Calculated properties

## Rh5Ge7 (space group I4mm)
r2SCAN meta-GGA results
formation energy per atom: -0.4 eV/atom

## L12-ordered Ni₃Co
r2SCAN meta-GGA results
formation energy per atom: 0.0 eV/atom

## monoclinic Cu₂SiTe₃ (space group #9)
r2SCAN meta-GGA results
formation energy per atom: -0.1 eV/atom

## tetragonal Ga₂InCa₃ (space group #123)
r2SCAN meta-GGA results
formation energy per atom: -0.5 eV/atom

## rhombohedral Sc₂SiS (space group #166)
DFT-LDA results
remark: doubtful: it includes the strain energy of another functional's geometry
formation energy per atom: -1.4 eV/atom

## cubic ReAg₂Cl₆ (space group #225)
GGA-PBEsol results
formation energy per atom: -0.3 eV/atom

## orthorhombic ZnPd₅Sc₂ (space group #55)
r2SCAN meta-GGA results
formation energy per atom: -0.9 eV/atom

## orthorhombic BiSn₄Sb (space group #47)
r²SCAN+rVV10 results
formation energy per atom: 0.1 eV/atom